Computed values

hexagonal GdCuGe (gadolinium copper germanide) [P6_3/mmc] was studied in r2SCAN, where its density equals 8.30 g/cm³, its energy above competing phases equals -63 meV/atom, its cohesive energy equals 4.65 eV/atom and its states at Fermi level equals 0.22 per eV per atom. Within r2SCAN, BaLa2Mo2O3N4 [I4/mmm] is found to have a density of 7.12 g/cm³, a cohesive energy of 5.98 eV/atom and a states at Fermi level of 0.14 per eV per atom. Within PBE, TiRuOsGe [P4/nmm] is found to have a density of 12.03 g/cm³, an energy above competing phases of 20 meV/atom, a cohesive energy of 6.56 eV/atom and a states at Fermi level of 0.03 per eV per atom. Within r2SCAN, cubic Li-Lu-Pd compound LiLuPd2 [Fm-3m] is found to have a density of 9.57 g/cm³, an energy above competing phases of 27 meV/atom, a cohesive energy of 4.24 eV/atom and a states at Fermi level of 0.37 per eV per atom. Within r2SCAN+rVV10, triclinic HgCrF8 (mercury chromium fluoride) [P-1] is found to have a density of 5.15 g/cm³, an energy above competing phases of 69 meV/atom and a cohesive energy of 3.11 eV/atom. tetragonal CuNiF4 (copper nickel fluoride) [I4_1md] was studied in r2SCAN+U, where its density equals 4.94 g/cm³. Within r2SCAN+rVV10, tetragonal RbNaPbSe2 (rubidium sodium lead selenide) [I-4m2] is found to have a density of 4.74 g/cm³, an energy above competing phases of 110 meV/atom and a cohesive energy of 3.04 eV/atom. Within r2SCAN+rVV10, monoclinic NiGe2Se4 [P2/m] is found to have a density of 5.16 g/cm³, an energy above competing phases of 37 meV/atom and a cohesive energy of 3.69 eV/atom. Within r2SCAN+rVV10, rhombohedral Zr3N3SeCl [R-3m] is found to have a density of 5.58 g/cm³, an energy above competing phases of 1 meV/atom and a cohesive energy of 6.58 eV/atom. Within PBE, rhombohedral BiI3 (bismuth iodide) [R-3] is found to have a density of 4.72 g/cm³, an energy above competing phases of -173 meV/atom and a cohesive energy of 2.10 eV/atom. Experiment gives BiI3 (hexagonal, R-3) a density of 5.78 g/cm³ (298 K). monoclinic MgGeI4 [P2/m] was studied in r2SCAN+rVV10, where its density equals 4.78 g/cm³, its energy above competing phases equals 3 meV/atom and its cohesive energy equals 2.71 eV/atom. Within r2SCAN, hexagonal Ca-Cd-Pb compound CaCdPb [P-62m] is found to have a density of 7.18 g/cm³, an energy above competing phases of 8 meV/atom, a cohesive energy of 2.50 eV/atom and a states at Fermi level of 0.18 per eV per atom. MgPtIn2 [Cmcm] was studied in r2SCAN, where its density equals 9.00 g/cm³, its cohesive energy equals 3.59 eV/atom and its states at Fermi level equals 0.34 per eV per atom. Within PBE, trigonal SrRu2O6 (strontium ruthenium oxide) [P-31m] is found to have a density of 5.06 g/cm³, an energy above competing phases of -61 meV/atom and a cohesive energy of 5.24 eV/atom. monoclinic V2O5 (vanadium oxide) [P2_1/m] was studied in r2SCAN+rVV10, where its density equals 3.11 g/cm³ and its cohesive energy equals 5.90 eV/atom. Experimentally, V2O5 (Pmmn) has a cohesive energy of 5.68 eV per atom (atomization enthalpy at 298 K, from measured heats, thermochemical cycle). Experimentally, V2O5 (orthorhombic, Pmmn) has a density of 3.35 g/cm³ (theoretical density). orthorhombic YAlGe (yttrium aluminum germanide) [Cmcm] was studied in r2SCAN, where its density equals 5.15 g/cm³, its energy above competing phases equals -33 meV/atom, its cohesive energy equals 4.59 eV/atom and its states at Fermi level equals 0.26 per eV per atom. tetragonal KBaAg2O4 (potassium barium silver oxide) [P4/mmm] was studied in r2SCAN, where its density equals 5.90 g/cm³, its energy above competing phases equals 77 meV/atom, its cohesive energy equals 3.62 eV/atom and its states at Fermi level equals 0.29 per eV per atom. Within PBEsol, trigonal La2S3 (lanthanum sulfide) [P-3m1] is found to have a density of 4.854 g/cm³, a mean distance to the nearest neighbour of 2.849 Å, a lattice constant a of 4.622 Å, a lattice constant c of 6.916 Å and a mean distance from the S site to its first shell of neighbours of 2.942 Å. Experiment gives La2S3 (phase not stated) a density of 5000 kg/m³. Within r2SCAN+rVV10, monoclinic As4Se2S3 [P2_1/m] is found to have a density of 3.88 g/cm³, an energy above competing phases of 22 meV/atom and a cohesive energy of 3.12 eV/atom. Within r2SCAN, triclinic Sr3CaSi2S8 [P1] is found to have a density of 3.01 g/cm³, an energy above competing phases of 7 meV/atom and a cohesive energy of 4.69 eV/atom. monoclinic Li2Mn2O5 (lithium manganese oxide) [C2] was studied in r2SCAN+U, where its density equals 4.10 g/cm³ and its energy above competing phases equals 42 meV/atom. Within r2SCAN, monoclinic GaAl(BO3)2 [C2] is found to have a density of 4.32 g/cm³, an energy above competing phases of 3 meV/atom and a cohesive energy of 6.23 eV/atom. rhombohedral NiPdO2 (nickel palladium oxide) [R-3m] was studied in PBEsol, where its density equals 7.84 g/cm³ and its states at Fermi level equals 0.48 per eV per atom. rhombohedral Li3Y2Sb3 (lithium yttrium antimonide) [R-3m] was studied in PBE, where its density equals 5.01 g/cm³, its energy above competing phases equals 3 meV/atom, its cohesive energy equals 3.58 eV/atom and its states at Fermi level equals 0.097 per eV per atom.